Calculated properties

At the r2SCAN meta-GGA level, L12 Ni3Al shows a volume of the unit cell (Z = 1) of 43.84 Å³ and a volume per atom of 10.96 Å³.
At the DFT (PBEsol) level, Mg2NiO3 (magnesium nickel oxide) in No. 71 shows a volume of the unit cell of 109.4 Å³ and a number of formula units Z of 2.
At the DFT (PBEsol) level, the Pt-In-Pb compound Pt2In3Pb in No. 224 shows a volume of the unit cell (12 atoms) of 270.0 Å³.
According to r²SCAN+rVV10, K3NaAu2As2 (potassium sodium gold arsenide) in No. 11 has a volume of the unit cell of 431.5 Å³ and a number of formula units Z of 2.
According to PET-OMAD-S (machine-learned potential), Hf2VNbSi4 in Pmmm has a volume of the unit cell of 125.2 Å³ and a number of formula units Z of 1.
At the DFT (PBEsol) level, Si2SnGe in No. 6 shows a volume of the unit cell of 197.9 Å³ and a number of formula units Z of 2.
According to optB88-vdW, BaPd2P2 (barium palladium phosphide) in No. 139 has a volume of the unit cell (Z = 2) of 210.5 Å³ and a volume per atom of 21.05 Å³.
According to SevenNet-l3i5 (machine-learned potential), InGa2SbN4 in No. 160 has a volume of the unit cell (hexagonal axes) of 343.8 Å³ and a number of formula units Z of 3.